crystal	symmetry	functional	remark	ω_max(Γ) [cm^-1]
Sn2PtTe6	P-3m1	rVV10	without LO-TO splitting	148